Computed values

Q: What does r2SCAN+U give for LiNiSbO4 (#74)?
A: The unit-cell volume is 313.3 Å³ and the number of atoms in the cell is 28.

Task: estimate the MACE-MPA-0 (machine-learned potential) result for TaRh3Co3Al (Amm2).
Answer: unit-cell volume 214.1 Å³, number of atoms in the cell 16 and volume per atom 13.38 Å³

Task: estimate the r2SCAN meta-GGA result for AlB2-type VB2.
Answer: unit-cell volume (3 atoms) 23.25 Å³ and volume per atom 7.752 Å³

Q: What does DFT (PBE) give for MnI2 (#164)?
A: The unit-cell volume (Z = 1) is 115.8 Å³.

Q: What does r2SCAN+rVV10 give for Li2InBi (#225)?
A: The unit-cell volume is 347.4 Å³ and the number of formula units Z is 4.

Task: estimate the r2SCAN meta-GGA result for V3AsO9 (#9).
Answer: unit-cell volume 943.3 Å³, number of formula units Z 4 and volume per atom 18.14 Å³

Q: What does DFT (PBEsol) give for Sc4RhCo2Cd (#166)?
A: The unit-cell volume (hexagonal axes) is 398.2 Å³ and the number of atoms in the cell is 24.

Task: estimate the r2SCAN+rVV10 result for RaPtCu (P63/mmc).
Answer: unit-cell volume (6 atoms) 152.0 Å³